{"formula": "Ag3 F7 V1", "sg": "Cm", "xc": "PBEsol", "unit-cell volume (Z = 2) [Å³]": 309.1}